Within r2SCAN+U, Mn2MoO6Ta (R3) is found to have a total spin moment of 7.0 μB per formula unit. Within PBEsol, rhombohedral Bi2Se3 is found to have a net moment per formula unit of 0.00 μB. CoNbRu (P63/mmc) was studied in r2SCAN, where its net moment per formula unit equals 0.00 μB. CuKRbSe4V (F222) was studied in r2SCAN, where its total magnetic moment equals 0.00 μB/formula unit. Within PBEsol, O2SeTm2 (P-3m1) (remark: other calculations of this phase find no net moment) is found to have a magnetic moment of 3.81 μB/formula unit. SrCaNiF6 (Aea2) was studied in r2SCAN (remark: another spin order may be lower), where its net moment equals 2.00 μB per formula unit. Ca2HfN4Zr (R-3m) was studied in r2SCAN, where its magnetic moment per formula unit equals 0.00 μB. Within r2SCAN, Cu2GeMgSe4 (I-42m) is found to have a magnetic moment per formula unit of 0.00 μB. TaTe8V2W (Imm2) was studied in rVV10 (remark: another spin order may be lower), where its total spin moment equals 1.84 μB per formula unit. Within PBE, MnNbSi (P-62m) (remark: other calculations of this phase find no net moment) is found to have a magnetic moment of 0.64 μB per formula unit. Fe3MnNi2Pd2 (P4mm) was studied in r2SCAN (remark: another spin order may be lower), where its magnetic moment equals 15.10 μB per formula unit. Within r2SCAN, CrF6KPd (F-43m) is found to have a total spin moment of 5.00 μB/formula unit.